We ran r2SCAN+D3(BJ) on NbSeSH (R3m) (2/2 superlattice) and found that its average volume per atom is 16 Å³ per atom.